Task: estimate the r2SCAN+rVV10 with HSE06 band edges result for N on the Se site (NSe) in WMoSe4 (P-6m2) (2h site at (1/3, 2/3, 0.13)).
Answer: transition level above valence band (0/-1) 0.43 eV and transition level below conduction band (0/-1) 0.99 eV

Task: estimate the r2SCAN+rVV10 with HSE06 band edges result for titanium disulfide (0001) (P-3m1) with a SrCaSi(100) (Pnma) overlayer.
Answer: valence offset (film less substrate) 0.01 eV and conduction offset (film less substrate) 0.24 eV

Task: estimate the HSE06 with spin–orbit coupling result for electron carriers in AgMgGaSe3 (Cm).
Answer: highest power factor over relaxation time (with a coefficient of at least 100 microvolt per K, 600 K) 4.5 ×10¹⁰ W/(m K² s) and highest power factor over relaxation time (with a coefficient of at least 100 microvolt per K, 900 K) 9.6 ×10¹⁰ W/(m K² s)

Q: What does r2SCAN+rVV10 give for La4Te3S (Cmmm)?
A: The mean Bader charge (La) is 1.49 e, the mean Bader charge (Te) is -1.43 e and the mean Bader charge (S) is -1.67 e.

Task: estimate the r²SCAN result for Sc4SiAsTe2 (P2/m).
Answer: states at Fermi level with spin-orbit coupling 0.33 per eV per atom

Task: estimate the r2SCAN+U result for MnCr(PO4)2 (P21/m).
Answer: hole mass (along b) 3.2 m_e and hole mass (at 3° from a) 16 m_e

Q: What does r2SCAN+rVV10 and r2SCAN give for MgHg2CdTe4 (I-42m) (remark: signs depend on the cell's orientation)?
A: The piezoelectric strain coefficient (d14) is 4.7 pC/N and the piezoelectric strain coefficient (d36) is 6.5 pC/N.

Task: estimate the r2SCAN+rVV10 result for CaAuBi (R3m).
Answer: states at the Fermi level 0.21 per eV per atom

As measured, CrCl3 (C2/m) has a formation enthalpy of -570.3 kJ/mol (monoclinic, 298 K).
Task: estimate the rVV10 result for monoclinic CrCl3.
Answer: energy of formation -1.34 eV/atom

Q: What does r²SCAN give for CsTi9Nb6N18 (P-31m)?
A: The net moment is 0.00 μB/atom.

Q: What does r²SCAN give for ScNi2In (P63/mmc)?
A: The mean Bader basin volume (Sc) is 11.0 Å³, the mean Bader basin volume (Ni) is 16.4 Å³ and the mean Bader basin volume (In) is 19.6 Å³.

Q: What does HISS give for ZrTiGe2O8(010) (Cmm2) (9.8 Å slab)?
A: The theoretical smallest direct gap is 3.707 eV.

Task: estimate the r²SCAN result for RuPt8 (I4/mmm).
Answer: unscreened plasma energy of free electrons 6.71 eV, least unscreened plasma energy over polarisations 6.65 eV, plasmonic quality −ε1/ε2 at 633 nm 0.86, sunlight absorbed by an opaque piece 23 %, daylight through a 10 nm film 15 % and width of hyperbolic range 0.00 eV

Q: What does r2SCAN+rVV10 with HSE06 band edges give for P63/mmc InGaO3(0001) on F-43m BAs(111)A, fit 2?
A: The valence offset (film less substrate) is -3.05 eV and the conduction offset (film less substrate) is -1.51 eV.

Task: estimate the r²SCAN result for Ta3Nb4W (P4/mmm).
Answer: plasma frequency 7.74 eV, rms Fermi velocity 5.87 ×10⁵ m/s, resistivity times mean free path 5.10 ×10⁻¹⁶ Ω m², lowest plasma frequency 7.58 eV, highest plasma frequency 8.05 eV and resistivity times mean free path along best axis 4.99 ×10⁻¹⁶ Ω m²

Task: estimate the GGA-PBEsol result for TlZnSbBr6 (P312).
Answer: volume 33.3 Å³/atom